Simulation summary

crystal  space group  functional  remark  result
BaLa2MnO6  Cmc21  r2SCAN+U  -  magnetic moment 0.00 μB/formula unit
Ti<sub>2</sub>GeO<sub>6</sub>  P4<sub>2</sub>/mnm  DFT-r2SCAN  -  net magnetic moment 0.00 μB/formula unit
K<sub>3</sub>Na<sub>2</sub>HgF<sub>9</sub>  P-3m1  DFT-r2SCAN  -  total magnetic moment per formula unit 2.00 μ_B
TaNiB  Pnma  DFT-r2SCAN  -  net magnetic moment 0.00 μB/formula unit
Sr<sub>2</sub>NiNbO<sub>6</sub>  I4/m  DFT-r2SCAN  the magnetic order is undecided  total magnetic moment per formula unit 1.0 μ_B
Ti<sub>5</sub>Co<sub>4</sub>Al  P4/mmm  AM05  doubtful  net magnetic moment 1.78 μB per formula unit
LiCr<sub>2</sub>F<sub>6</sub>  Pc  r2SCAN+U  -  total magnetic moment 7.00 μB/formula unit
Yb4Sn2O  I4/mmm  DFT-r2SCAN  the magnetic order is undecided  total spin moment 0.00 μB per formula unit
Br12V2W  C2/m  r2SCAN+U+rVV10  -  total spin moment per formula unit 4.00 μB
CrMo<sub>4</sub>O<sub>15</sub>  Cm  r2SCAN+rVV10  -  total magnetic moment 0.00 μB/formula unit
Rb<sub>2</sub>TcI<sub>2</sub>Cl<sub>4</sub>  I4/mmm  r2SCAN+rVV10  -  magnetic moment 0.00 μB per formula unit
Cd<sub>2</sub>ZnO<sub>3</sub>  Imm2  DFT-r2SCAN  -  total spin moment per formula unit 0.00 μB
TbRh3Sn2  P-3m1  DFT-r2SCAN  4f moments left out  total spin moment 0.00 μB/formula unit
Eu<sub>4</sub>GeSiS<sub>8</sub>  Pmc2<sub>1</sub>  PBE+U  another spin order may be lower  magnetic moment per formula unit 28.0 μB
Ba2PbWO6  R-3  HSEsol  -  magnetic moment 0.00 μB/formula unit
BaNb2O6  P-31m  DFT-r2SCAN  -  net magnetic moment 0.00 μB per formula unit